Calculated properties

SrPb3I2Br6 (C2/m) | r2SCAN+rVV10 | calculated band gap Eg: 2.8 eV